DFT results

compound, symmetry, system, functional, remark, result
Ca5Zn3, I4/mcm, "(110) surface, ending in 2 Ca over Ca2Zn2 and, on the other side, ending in Zn over Ca4Zn2", r²SCAN, -, average surface energy 0.70 J/m²; half the trace of the mean surface stress tensor (tensile positive) 0.2 N/m
film of MAX-phase Zr2InN(0001) on α-Al4SiC4(10-10), -, -, r2SCAN+rVV10, this method failed a lab check: work of separation, work of separation (WoS) 3.38 J/m²
Bi3SbTe6(001) surface, P21/m, "Te-terminated, with Bi and Te beneath, from the bulk band edges", HSE06, -, surface ionization energy 5.05 eV
SrMgGe, Pnma, Al-on-Mg substitution, HSE06, further charges may be stable, (0/+1) defect level above the top of the valence band 0.39 eV; (0/+1) defect level below the bottom of the conduction band 0.00 eV
Ta3Co3C, Fd-3m, -, "PBEsol+DMFT at 600 K with a fixed double counting, paramagnetic", -, DMFT bandgap Eg in the PM phase 0.0 eV; effective mass enhancement from dynamical mean-field theory 1.46; Sommerfeld coefficient γ per formula unit from DMFT 20.9 mJ/(mol K²); largest equal-time local moment along one axis in DMFT 1.53 μ_B; maximum persistent local magnetic moment along one axis in the paramagnetic state (DMFT) 0.40 μ_B
MnPt2, Immm, -, HSE12s, not the ground state, wavenumber of the lowest-lying optical phonon at the Brillouin zone centre (negative if imaginary) 80.20 1/cm
Ca3Mg9Pd2, Immm, -, r²SCAN, -, per-atom electron population of the occupied Pd(4d) states 9.7; occupied Pd 4d band center relative to the Fermi level -3.06 eV
β-MnB4O7(100) surface, -, "O-terminated, with B beneath", r2SCAN+U, -, outward displacement of the outermost O atoms relative to the slab centre 0.05 Å
Ni8Pt6Zn, P-1, -, r²SCAN, -, DOS(EF) (with SOC) 0.94 per eV per atom; binding energy per atom relative to free atoms (SOC included) 4.72 eV atom⁻¹
SnAs4, I41/a, -, r²SCAN, -, mass density 5.57 g/cm3; energy relative to competing phases 263 meV/atom; energy of cohesion 2.70 eV atom⁻¹; DOS at EF 0.28 per eV per atom
Ti3InN2, P63/mmc, "neutral In-on-Ti antisite (6-fold site), 48-atom cell", r²SCAN, -, average outward movement of the atoms coordinating the defect site 0.066 Å; largest displacement of a host atom 0.087 Å
PbTe, P63/mmc, +2.4% biaxial strain in the (11-20) plane, r²SCAN, -, wavenumber of the lowest-lying optical phonon at the Brillouin zone centre (negative if imaginary) -50.38 1/cm